Simulation summary

Task: estimate the r2SCAN result for Sr2BiRuO6 (C2/m, No. 12).
Answer: energy above the hull (EAH) 35 meV atom⁻¹, cohesion energy 4.95 eV atom⁻¹, mass per unit volume 6.75 g/cm³ and formation enthalpy with spin-orbit coupling -1.978 eV atom⁻¹

Task: estimate the r2SCAN result for KThO(AsO4) (C2/c, No. 15).
Answer: energy above the hull (EAH) 88 meV atom⁻¹, cohesion energy 5.56 eV atom⁻¹, mass per unit volume 5.07 g/cm³ and formation enthalpy with spin-orbit coupling -2.581 eV atom⁻¹